Calculated properties

Formula & Symmetry & Theory & Result \\
\hline
Ag$_2$Mn$_3$V$_3$O$_{12}$ & C2/c, no. 15 & r²SCAN+U & average Ag Bader charge 0.74 e; average Mn Bader charge 1.72 e; average V Bader charge 2.27 e; average O Bader charge -1.12 e \\
Y$_3$Al$_3$Ge$_2$ & Cmcm, no. 63 & DFT (r2SCAN) & average Y Bader charge 1.53 e; average Ge Bader charge -2.43 e \\
Rb$_3$NpPu$_3$Te$_8$ & R$\bar{3}$m, no. 166 & r²SCAN+rVV10 & average Rb Bader charge 0.79 e; average Np Bader charge 1.72 e; average Pu Bader charge 1.62 e; average Te Bader charge -1.12 e \\
Nb3WSe2S6 & Imm2 & r²SCAN+rVV10 & average Nb Bader charge 1.65 e; average W Bader charge 1.48 e; average Se Bader charge -0.68 e; average S Bader charge -0.84 e \\